| crystal | space group | case | functional | remark | E_form [eV atom⁻¹] |
|---|---|---|---|---|---|
| SnGaSr2 | No. 38 | - | DFT-PBEsol | - | -0.60 |
| zinc thioaluminate | No. 111 | - | DFT-r2SCAN | - | -1.19 |
| Pd2Te3 | No. 63 | - | r2SCAN+rVV10 | - | -0.27 |
| Sn2SiGeO8 | No. 119 | - | DFT-PBEsol | - | -1.91 |
| SnIn2ZnO6 | No. 146 | - | r2SCAN+rVV10 | - | -1.84 |
| Ba3O2 | I41md | - | optB88-vdW | doubtful: it includes the strain energy of another functional's geometry | -2.18 |
| Ir4Ta2ScYSb4 | No. 6 | (1,1) superlattice | r2SCAN+rVV10 | doubtful: it includes the strain energy of another functional's geometry | -0.88 |
| LaAgBi2 | P4/nmm | - | DFT-PBEsol | - | -0.63 |